Computed values

Al2CO5 (P2) was studied in r2SCAN+rVV10, where its net moment equals 0.00 μB/formula unit.
Within r²SCAN, La2Pt6Si (P-3m1, no. 164) is found to have a magnetic moment of 0.00 μB per formula unit.
Within r²SCAN, Sc3AlSi2 (Cmcm, no. 63) is found to have a net moment of 0.00 μB/formula unit.
Within r²SCAN, EuZn (Pnma, no. 62) (remark: doubtful: it relaxed to a cell whose proportions differ from the given one's by over 8%; another spin order may be lower) is found to have a magnetic moment of 7.60 μB per formula unit.
AgBiP2S6 (P2_1, no. 4) was studied in r2SCAN+rVV10, where its net magnetic moment equals 0.00 μB per formula unit.
Within r2SCAN+rVV10, Ba2Sr2GeTe2 (I-4) is found to have a M_tot of 0.00 μB per formula unit.
Within r2SCAN+rVV10, GeSi8 (P21/m) is found to have a M_tot of 0.00 μB per formula unit.
LiBa2Bi3 (I4mm, no. 107) was studied in r2SCAN+rVV10, where its total magnetic moment equals 0.00 μB/formula unit.
Within r2SCANh, Sr3W2O9 (C2/c, no. 15) is found to have a magnetic moment of 0.00 μB/formula unit.
ZnIn22SnO32 (P-42m, no. 111) was studied in PBEsol, where its total spin moment equals 0.00 μB/formula unit.
Sr3CaY2MgSn5O18 (P2_1/m, no. 11) was studied in HSE06, where its magnetic moment equals 0.00 μB/formula unit.
Within rev-vdW-DF2, InSe (C2/m, no. 12) is found to have a magnetic moment of 0.00 μB/formula unit.
CaPt2Al (R-3m, no. 166) was studied in PBE, where its net magnetic moment per f.u. equals 0.00 μ_B.
Within r2SCAN+rVV10, CsGdMgS3 (Cmcm, no. 63) is found to have a net magnetic moment of 0.00 μB per formula unit.
Within r2SCAN+rVV10, LiTlGaSbO6 (R3, no. 146) is found to have a total spin moment per formula unit of 0.00 μB.
Within r²SCAN, LaPtAl (Pnma, no. 62) is found to have a magnetic moment per formula unit of 0.00 μB.